## CaZn11Ga [C2/m]
DFT-r2SCAN results
PDOS(E<sub>F</sub>) of calcium 3d orbitals per eV per atom of Ca: 0.41
PDOS(E<sub>F</sub>) of zinc 3d orbitals per eV per atom of Zn: 0.006
PDOS(E<sub>F</sub>) of gallium 4s orbitals per eV per atom of Ga: 0.034
PDOS(E<sub>F</sub>) of gallium 4p orbitals per eV per atom of Ga: 0.24

## U2Tc3Si5 [P4/mnc]
DFT-r2SCAN results
heat of formation: -0.6 eV atom⁻¹

## YPtAl4Ge2 [R-3m]
DFT-r2SCAN results
density of states at the Fermi energy including spin-orbit interaction: 0.18 per eV per atom

## Ag<sub>3</sub>SbTe<sub>3</sub> [R-3]
DFT-HSE06 results
calculated minimum direct band gap: 1.14 eV
calculated E<sub>g</sub> (with SOC): 0.84 eV

## CdZnBa<sub>2</sub> [Fm-3m]
SevenNet-0 (machine-learned potential) results
heat of formation: -0.3 eV atom⁻¹

## W<sub>3</sub>NbS<sub>5</sub>Te<sub>3</sub> [P3m1], substitutional nitrogen on the sulfur site (NS) (site 3 of 5), 1 in 15
PET-OMat-S (machine-learned potential) results
remark: doubtful: it includes the strain energy of another functional's geometry
energy of substitution: 1.9 eV

## Sc<sub>3</sub>La<sub>2</sub>Ge<sub>4</sub> [P2<sub>1</sub>/c]
DFT-r2SCAN results
principal EFG component V<sub>zz</sub> at the La site: 6.04 ×10²¹ V/m²
η<sub>Q</sub>(La): 0.30
La quadrupolar coupling magnitude: 30.1 MHz
maximum lanthanum nuclear quadrupole resonance (NQR) frequency: 6.39 MHz

## Au<sub>3</sub>PtNb<sub>12</sub> [Pmmm]
DFT-r2SCAN results
imaginary part of the dielectric constant due to interband transitions at 3 eV: 17
imaginary part of the dielectric constant due to interband transitions at 5 eV: 9.4

## CaBiNiO5 [P21/c]
r²SCAN+U results
bismuth 6s occupation number per atom: 1.0
DOS-weighted average of E − E<sub>VBM</sub> over occupied Bi 6s states: -9.00 eV
bismuth 6p occupation number per atom: 1.1
DOS-weighted average of E − E<sub>VBM</sub> over occupied Bi 6p states: -4.07 eV
nickel 3d occupation number per atom: 7.9
DOS-weighted average of E − E<sub>VBM</sub> over occupied Ni 3d states: -4.24 eV

## gallium tantalate (GaTaO<sub>4</sub>) [Pnc2]
DFT-r2SCAN results
root-mean-square displacement of Ga along one axis at 0 K: 0.037 Å
root-mean-square displacement of Ta along one axis at 0 K: 0.027 Å
root-mean-square displacement of O along one axis at 0 K: 0.052 Å

## glassy Ga<sub>0.09</sub>Se<sub>0.91</sub>
r²SCAN+rVV10 results
material density: 4.295 g/cm³
Young's modulus (Y): 13.534 GPa
mean nearest-neighbour bond distance: 2.375 Å
formation energy relative to the pure elements: -0.054 eV atom⁻¹

## Ga<sub>2</sub>Si<sub>2</sub>O<sub>7</sub> [P2<sub>1</sub>/c]
DFT-HSE06 results
calculated minimum direct band gap: 5.84 eV
calculated E<sub>g</sub> (with SOC): 5.80 eV

## Pt<sub>12</sub>CoFe<sub>3</sub> [P4/mmm]
DFT-r2SCAN results
principal EFG component V<sub>zz</sub> at the Co site: -2.45 ×10²¹ V/m²
Co quadrupolar coupling magnitude: 24.8 MHz
maximum cobalt nuclear quadrupole resonance (NQR) frequency: 5.30 MHz

## Ta<sub>4</sub>Ti<sub>9</sub>NaNS<sub>25</sub> [P3]
DFT-r2SCAN results
bulk elastic modulus: 24 GPa

## scandium(III) sulfide (Sc<sub>2</sub>S<sub>3</sub>) [Fddd], interstitial scandium (Sc<sub>i</sub>), in the growth that favours it most
r²SCAN with HSE06 band edges results
remark: further charges may be stable
formation energy E<sub>f</sub> of the defect with charge +3 for a Fermi level at the top of the valence band: -4.99 eV
formation energy E<sub>f</sub> of the defect with charge +2 for a Fermi level at the top of the valence band: -3.14 eV

## Sr2Pd6Bi [C2/m]
DFT-r2SCAN results
shear modulus of elasticity: 23.5 GPa
Young's modulus (Y): 65.0 GPa
ν: 0.38
D<sub>calc</sub>: 9.08 g/cm³
K: 89.4 GPa
elastic anisotropy (universal index): 1.2

## Y15CoO16(O2)8 [Cm], (120) surface
DFT-r2SCAN results
surface energy: 0.9 J m⁻²

## ZrLi<sub>2</sub>GeTe<sub>4</sub> [P2/m]
r²SCAN+rVV10 results
imaginary part of the dielectric constant due to interband transitions at 3 eV: 11
imaginary part of the dielectric constant due to interband transitions at 5 eV: 8.4

## silver indium tungstate (AgInW<sub>2</sub>O<sub>8</sub>) [P2/c]
DFT-r2SCAN results
principal EFG component V<sub>zz</sub> at the Ag site: -3.78 ×10²¹ V/m²
η<sub>Q</sub>(Ag): 0.05
principal EFG component V<sub>zz</sub> at the In site: 5.19 ×10²¹ V/m²
η<sub>Q</sub>(In): 0.96
In quadrupolar coupling magnitude: 96.9 MHz
maximum indium nuclear quadrupole resonance (NQR) frequency: 14.9 MHz

## Ti<sub>3</sub>ZrSb<sub>2</sub>P<sub>2</sub> [P3m1]
DFT-r2SCAN results
intensity reflection coefficient at 450 nm: 48 %
intensity reflection coefficient at 550 nm: 45 %
intensity reflection coefficient at 633 nm: 47 %
intensity reflection coefficient at 650 nm: 48 %

## F as an interstitial at the interface of C49-TiSi2(010) on Si(001), 1.69×10¹⁴ per cm²
DFT-HSE06 results
remark: another sort of site lies lower; the contact is strongly strained; this method puts another site lower; a lone dopant may differ; an idealized interface; the same calculation in r2SCAN failed its lab check
E(interstitial in Si interior) − E(main interface site): 1.72 eV
E<sub>rel</sub> of the interface interstitial vs. the main interface site: -0.22 eV
relative energy of the impurity substituting for Si in the first C49-TiSi<sub>2</sub> atomic layer, referenced to the main interface site: -0.33 eV
E(interstitial, C49-TiSi<sub>2</sub> interior) − E(main interface site): 3.82 eV

## Cu<sub>6</sub>NaKS<sub>4</sub>(001) slab [C2/m]
r²SCAN+rVV10 results
surface ionization potential: 2.9 eV

## ScCe<sub>2</sub>Tl<sub>3</sub>S<sub>6</sub> [C2/m]
r²SCAN+rVV10 shifted to the HSE06 gap results
calculated onset energy in excess of the band gap E<sub>g</sub>: 0.41 eV
direct absorption onset at α = 10 μm⁻¹: 4.48 eV
direct contribution to the absorption coefficient at 589 nm: 0.00 per μm
ideal solar cell efficiency for a 0.5 μm thick absorber with direct absorption only: 8.9 %

## VNi3Se4 [P-42m]
SG4 results
V/N: 18 Å³/atom

## W3MoS7O [Pm]
r²SCAN+D3(BJ) results
V/N: 17 Å³/atom

## κ-Co3AlC [Pm-3m]
DFT-r2SCAN results
shear modulus of elasticity: 123 GPa
Young's modulus (Y): 311 GPa

## Al<sub>2</sub>Rb<sub>2</sub>Sb<sub>2</sub>O<sub>7</sub> [P-3m1], Mössbauer hyperfine parameters of 121Sb
DFT-r2SCAN results
chemical isomer shift of antimony with respect to InSb: -1.03 mm/s
electric quadrupole interaction parameter eQV_zz for antimony: 14.81 mm/s
principal EFG component V<sub>zz</sub> at the Sb site: -33.8 ×10²¹ V/m²
η<sub>Q</sub>(Sb): 0.00

## mullite-type Fe<sub>4</sub>Bi<sub>2</sub>O<sub>9</sub>(100) slab, Bi termination above FeO
r²SCAN+U results
local moment on the iron atoms nearest the surface: 3.63 Bohr magnetons

## Zn<sub>9</sub>Hf<sub>2</sub>La [R-3m]
DFT-PBEsol results
electronic density of states near the Fermi level (within about 0.4 eV): 0.654 states/eV per atom

## RhLa<sub>2</sub>Si<sub>3</sub> [P6/mmm]
DFT-r2SCAN results
L* value: 75
a* (CIELAB colour): 0.00
CIELAB yellow-blue coordinate b*: 4
CIE 1976 a,b chroma: 4

## Ag<sub>4</sub>FeSc<sub>5</sub> [P4/mmm]
DFT-PBEsol results
electronic density of states near the Fermi level (within about 0.2 eV): 0.860 states/eV per atom
polycrystalline shear modulus in the Voigt-Reuss-Hill approximation: 35.16 GPa
aggregate Young's modulus Y (VRH): 94.21 GPa
c<sub>11</sub>: 143.1 GPa
c<sub>12</sub>: 64.42 GPa
c<sub>13</sub>: 85.78 GPa

## YSO [Cmce]
SevenNet-l3i5 (machine-learned potential) results
bulk elastic modulus: 95 GPa